Computed values

| Formula | Symmetry | Case | Method | Remark | Result |
|---|---|---|---|---|---|
| hexagonal ZrMnC | P$\bar{6}$2m, #189 | - | DFT (r2SCAN) | - | electronic DOS at the Fermi energy 0.49 per eV per atom |
| tetragonal Mo$_2$Rh$_9$Cu | P4/mmm, #123 | - | DFT (r2SCAN) | - | ω$_p$ 5.09 eV; Fermi-surface rms average of v$_F$ 4.57 ×10⁵ m/s; bulk resistivity × electron mean free path 9.13 ×10⁻¹⁶ Ω m²; minimum plasma frequency 4.00 eV; largest intraband plasma frequency 5.56 eV; ρ$_{0λ}$ along the best axis 7.63 ×10⁻¹⁶ Ω m² |
| Y$_5$Ge$_3$(0001) on top of CaMg$_2$Bi$_2$(0001) | - | - | r2SCAN+rVV10 with HSE06 band edges | this method failed a lab check: a barrier's change between two metals on one substrate | E$_c$ − E$_F$ at the interface 0.0156 eV |
| orthorhombic Y$_3$Si(100) surface | Pnma, #62 | - | DFT (r2SCAN) | - | surface energy per unit area 1.32 J/m² |
| orthorhombic TiCuSi | Pnma, #62 | neutral Cu vacancy, Cu-rich chemical potentials | DFT (r2SCAN) | - | formation energy before geometry optimization 1.54 eV; change in net magnetic moment 0.0 μ_B |
| CuMnGaTe4 | P4122 | - | r2SCAN+rVV10 | - | Cu-site V$_{zz}$ 0.50 ×10²¹ V/m²; asymmetry parameter of the electric field gradient at Cu 0.35; magnitude of e²qQ/h at the Cu site 2.65 MHz; highest-frequency Cu NQR line 1.35 MHz; Mn-site V$_{zz}$ -0.27 ×10²¹ V/m²; asymmetry parameter of the electric field gradient at Mn 0.02 |
| orthorhombic Li$_2$CdCl$_2$Br$_2$ | Cmmm, #65 | fixed Li$_2$MgCl$_2$Br$_2$ cell | PBEsol+D3(BJ) | - | theoretical minimum vertical band gap 3.058 eV |
| trigonal Zr$_2$Te | P$\bar{3}$m1, #164 | - | DFT (LDA) | - | lowest optical-branch frequency at the BZ center (negative for an imaginary mode) 140.1 cm-1 |